Simulation summary

Task: estimate the PBE result for Na₂BeF₄ in P3̄m1, #164.
Answer: cell volume V (Z = 2) 175.3 Å³

Q: What does PBE give for MgCoO₂ in P3m1, #156 (remark: not the ground state)?
A: The cell volume V is 48.14 Å³ and the number of formula units Z is 1.

Task: estimate the r2SCAN+U+rVV10 result for Ba₂SrNi₃O₉ in R3̄c, #167.
Answer: cell volume V (hexagonal axes) 1095 Å³ and number of atoms in the cell 90

Q: What does PET-OMat-S (machine-learned potential) give for CaMg₃P₂N₆ in P1, #1?
A: The cell volume V (12 atoms) is 141.2 Å³ and the volume per atom is 11.76 Å³.

Q: What does r2SCAN+SOC give for Sr₃In₄ in Immm, #71?
A: The cell volume V (Z = 2) is 470.0 Å³.

Task: estimate the r²SCAN result for K₂PtS₂ in Cmc2₁, #36.
Answer: cell volume V (20 atoms) 497.6 Å³ and volume per atom 24.88 Å³

Task: estimate the r2SCAN+rVV10 result for Cs₃TmSc₂Te₆ in C2/m, #12.
Answer: cell volume V 869.5 Å³, number of atoms in the cell 24 and volume per atom 36.23 Å³

Q: What does r²SCAN give for Ga4BP5 in I-4?
A: The cell volume V is 364.1 Å³ and the number of formula units Z is 2.

Task: estimate the HSEsol+SOC result for BaTiP2 in C2/m.
Answer: cell volume V (Z = 2) 174.9 Å³ and volume per atom 21.86 Å³

Task: estimate the PBEsol result for AgCuSn in I4mm, #107.
Answer: cell volume V (Z = 2) 103.1 Å³

Q: What does r²SCAN give for ZnLaPt in P4/nmm?
A: The cell volume V (6 atoms) is 131.5 Å³ and the volume per atom is 21.92 Å³.

Task: estimate the PBEsol result for Au₄Pd₃ in I4/mmm, #139.
Answer: cell volume V 222.8 Å³ and number of atoms in the cell 14

Task: estimate the r²SCAN result for TlGdW2O8 in I-4.
Answer: cell volume V 349.9 Å³ and number of formula units Z 2

Task: estimate the PBEsol result for Ca₃PbSn₂O₉ in P3̄m1, #164.
Answer: cell volume V 206.9 Å³ and number of atoms in the cell 15

Q: What does r2SCAN+U give for Li2VSiO5 in P4/nmm?
A: The cell volume V is 179.1 Å³ and the number of atoms in the cell is 18.

Task: estimate the rigid-ion Morse (force field) result for MgZn₂O₃ in Cc, #9.
Answer: cell volume V 283.4 Å³ and number of formula units Z 4

Task: estimate the r2SCAN+D3(BJ)-ATM result for Fr₅CuO₂Te in P4/mmm, #123.
Answer: cell volume V 356.0 Å³, number of atoms in the cell 9 and volume per atom 39.55 Å³

Q: What does r²SCAN give for PdSi in P4/nmm, #129?
A: The cell volume V (Z = 2) is 56.84 Å³.

Task: estimate the PBEsol result for In₂AsSb in P3m1, #156.
Answer: cell volume V 124.4 Å³ and number of formula units Z 1

Task: estimate the r2SCAN+rVV10 result for CsAuBrCl₂ in I4/mmm, #139.
Answer: cell volume V (Z = 4) 614.0 Å³

Task: estimate the SevenNet-0 (machine-learned potential) result for Ti₆CuTe₂ in P6̄2m, #189.
Answer: cell volume V 160.8 Å³, number of formula units Z 1 and volume per atom 17.86 Å³

Q: What does mBEEF give for LuNbO4 in P4/nbm?
A: The cell volume V is 141.0 Å³ and the number of formula units Z is 2.

Task: estimate the r²SCAN result for Nb₄Ga₂C in Fd3̄m, #227.
Answer: cell volume V (Z = 16) 1699 Å³

Q: What does HSE06 give for Zn₂Ti₃O₈ in P1, #1?
A: The cell volume V is 593.3 Å³ and the number of atoms in the cell is 52.